Computed values

compound  symmetry  functional  plasma frequency [eV]  rms Fermi velocity [×10⁵ m/s]  resistivity times mean free path [×10⁻¹⁶ Ω m²]  lowest plasma frequency [eV]  highest plasma frequency [eV]  resistivity times mean free path along best axis [×10⁻¹⁶ Ω m²]
tetragonal Ag-Zn-In compound Ag4Zn4In  I4/mmm  r2SCAN meta-GGA  8.22  13.2  10.0  8.06  8.52  9.33